DFT results

1. Cu₂Cr₃TaS₈ in R3̄m, (011̄2) surface, terminated by half a layer of Cu over Cr₂S₄: r2SCAN meta-GGA workfunction 5.43 eV
2. Sr3Ga2P4 in C2/c, interstitial Ga: r2SCAN with HSE06 band edges (remark: further charges may be stable) spectral width of the emission at T = 300 K (e⁻ capture, initial q = +3) 0.30 eV
3. C₁₂H₄₄Cl₂MnN₈O₁₀ in P1̄: r2SCAN+U+rVV10 atomic volume 8.6 Å3/atom
4. Y₃CuZn₂ in P4/mmm: r2SCAN meta-GGA elastic tensor component C11 106 GPa, elastic tensor component C12 48.9 GPa, elastic tensor component C13 49.2 GPa, elastic tensor component C33 104 GPa, elastic tensor component C44 41.0 GPa, elastic tensor component C66 43.1 GPa
5. CH₅FO₄PSc in P2₁2₁2₁: r2SCAN+rVV10 and r2SCAN hole–LO-phonon Fröhlich coupling αh 7.75, averaged LO-phonon energy ELO 66 meV
6. Dy₂O₂(SO₄) (dysprosium oxysulfate) in C2/c, holes: HSE06 hybrid DFT S at carrier concentration 1e+18 cm⁻³ and T = 300 K 774 μV/K, S at carrier concentration 1e+19 cm⁻³ and T = 300 K 576 μV/K, S at carrier concentration 1e+20 cm⁻³ and T = 300 K 377 μV/K, S at carrier concentration 1e+21 cm⁻³ and T = 300 K 182 μV/K
7. LiSrTa2O6(OH) in Ama2, electrons: r2SCAN+SOC max. power factor/τ (T = 300 K) 6.3 ×10¹⁰ W/(m K² s), max. power factor/τ (T = 600 K) 13 ×10¹⁰ W/(m K² s), max. power factor/τ (T = 900 K) 21 ×10¹⁰ W/(m K² s)
8. FeOF (iron oxyfluoride) in Pmc2₁: r2SCAN+U K/G 2.31, speed of sound (longitudinal) 7.17 km s⁻¹, S-wave velocity VS 3.76 km s⁻¹, Debye sound velocity vD 4.20 km s⁻¹, Debye characteristic temperature 563 K, κL,min 1.7 W/mK
9. MgCuNiIn in F-43m: rSCAN calculated VBM–CBM gap 0.00 eV
10. Ag₂HgSiSeTe₃ in Cm, Cm order with 67% unlike pairs: r2SCAN meta-GGA atomic volume 30.1 Å3/atom
11. NiCN2 in P63/mmc: r2SCAN meta-GGA ⟨μ_spin(Ni)⟩ including induced moments 1.79 Bohr magnetons
12. LaRh(BO₃)₂ in R3̄: r2SCAN meta-GGA rate of change of the top mode's frequency with pressure 5.5 cm-1/GPa, −∂ln ν/∂ln V for the topmost phonon mode 0.68, lowest Grüneisen parameter among modes from 50 cm-1 upward -0.5, volumetric elastic modulus 157 GPa
13. BaCo₂P₂ in I4/mmm: r2SCAN meta-GGA size of the Co NMR quadrupolar coupling CQ 18.3 MHz, position of the highest-frequency peak in the cobalt NQR spectrum 3.92 MHz, zz component of the P electric-field-gradient tensor in its principal axis system 0.11 ×10²¹ V/m², phosphorus electric field gradient (EFG) asymmetry parameter 0.00
14. TaAs(001)/ZrB₁₂(100) interface: r2SCAN+rVV10 W_sep 2.45 J m⁻², minimum distance across the interface d_min 2.11 Å, work function difference (TaAs minus ZrB₁₂) -0.50 eV
15. AgInTe₂ (silver indium telluride) in Pna2₁, electrons: HSE06+SOC max. power factor/τ (T = 300 K) 1.1 ×10¹⁰ W/(m K² s), max. power factor/τ (T = 600 K) 3.0 ×10¹⁰ W/(m K² s), max. power factor/τ (T = 900 K) 5.7 ×10¹⁰ W/(m K² s)
16. BaAu2SnBi in I-4m2: r2SCAN+rVV10 interband contribution to ε2 at 3 eV 11, interband contribution to ε2 at 5 eV 6.9
17. NaO3 in Imm2, (010) surface, 13.5 Å film: r2SCAN meta-GGA calculated VBM–CBM gap 0.00 eV
18. Ir₂Pt in Cmcm, (010) surface, 11.6 Å film: r2SCAN meta-GGA surface energy σ 2.36 J m⁻²
19. CaMg₉Ag₂ in I4₁/amd: r2SCAN meta-GGA hyperbolic bandwidth 0.00 eV, average interband ε₂ between 800 and 2500 nm 58
20. Rb₃NaAu₂Bi₂ in Pm: PET-MAD-S 1.6 (machine-learned potential) lowest zone-center optical phonon frequency (negative if imaginary) 33.19 cm-1
21. SrCuGaF₆ in C2: r2SCAN meta-GGA K/G 3.43, speed of sound (longitudinal) 4.33 km s⁻¹, S-wave velocity VS 1.98 km s⁻¹, Debye sound velocity vD 2.23 km s⁻¹, Debye characteristic temperature 274 K, κL,min 0.78 W/mK
22. Fe2Ni in Cmcm: r2SCAN meta-GGA magnetization 2.20 T, spin polarization at EF -34 %
23. Ge₂SeS in Pmc2₁, gallium-for-germanium substitution (Ga_Ge), site 2b at 0.5 0.36 0.25, in the growth that favours it most: r2SCAN+rVV10 with HSE06 band edges defect formation energy of the +1 charge state for EF at the valence band edge 0.74 eV, defect formation energy of the 0 charge state for EF at the valence band edge 1.14 eV, defect formation energy of the -1 charge state for EF at the valence band edge 1.67 eV
24. La₂Zn₂BN₃ in C2/m: r2SCAN meta-GGA ΔHf -1.13 eV per atom
25. InSiTe in R3̄m, indium-site vacancy (V_In): r2SCAN+rVV10 with HSE06 band edges spectral width of the emission at T = 300 K (e⁻ capture, initial q = 0) 0.20 eV
26. La₂MgN in R3m: r2SCAN+rVV10 interband contribution to ε2 at 3 eV 3.9, interband contribution to ε2 at 5 eV 5.7
27. Cd₃Te₂Se in Cc, tellurium-on-cadmium antisite defect (Te_Cd), site 4a at 0.0 0.24 0.52: r2SCAN+rVV10 with HSE06 band edges no. of unpaired electrons for defect charge +2 0.00, no. of unpaired electrons for defect charge +1 1, no. of unpaired electrons for defect charge 0 0.00, no. of unpaired electrons for defect charge -1 1, no. of unpaired electrons for defect charge -2 0.00
28. MgIn2O4 in Imma, electrons: r2SCAN+SOC max. power factor/τ (T = 300 K) 2.0 ×10¹⁰ W/(m K² s), max. power factor/τ (T = 600 K) 5.6 ×10¹⁰ W/(m K² s), max. power factor/τ (T = 900 K) 10 ×10¹⁰ W/(m K² s)
29. Sn₄S₅ in I4/m: r2SCAN+rVV10 bare intraband plasma frequency ħω_p 3.73 eV, minimum principal-axis bare plasma energy ħω_p,min 3.38 eV, lowest-energy plasmon 1.26 eV, transparency window width above the plasmon energy 0.00 eV, absorptance averaged over the solar spectrum in the opaque limit 56 %, fraction of daylight transmitted by a 10-nm-thick film 35 %
30. Cu3SbS3 in P212121: r2SCAN meta-GGA largest electro-optic tensor element rij 1.10 pm/V, maximum n³r 30.4 pm/V, highest n³r normalized by the relative permittivity in the field direction 2.57 pm/V
31. TaNb₃N in P2/m: r2SCAN meta-GGA zz component of the Ta electric-field-gradient tensor in its principal axis system 13.6 ×10²¹ V/m², tantalum electric field gradient (EFG) asymmetry parameter 0.53, size of the Ta NMR quadrupolar coupling CQ 1040 MHz, position of the highest-frequency peak in the tantalum NQR spectrum 216 MHz, zz component of the N electric-field-gradient tensor in its principal axis system -1.65 ×10²¹ V/m², nitrogen electric field gradient (EFG) asymmetry parameter 0.67
32. SrNi₂Si₂ in Cmcm: r2SCAN meta-GGA zz component of the Sr electric-field-gradient tensor in its principal axis system -6.18 ×10²¹ V/m², strontium electric field gradient (EFG) asymmetry parameter 0.79, size of the Sr NMR quadrupolar coupling CQ 45.6 MHz, position of the highest-frequency peak in the strontium NQR spectrum 7.20 MHz, zz component of the Ni electric-field-gradient tensor in its principal axis system 2.78 ×10²¹ V/m², nickel electric field gradient (EFG) asymmetry parameter 0.12